| Compound | Symmetry | Case | Functional | Energy difference ΔE vs. the rock salt (B1) structure [meV atom⁻¹] |
|---|---|---|---|---|
| zinc-blende ZnSe | F-43m | started as R3m | PBEsol | -258.3 |